HfAl2 (I41/amd)
functional: r2SCAN
mean interband ε2 from 800 to 2500 nm: 38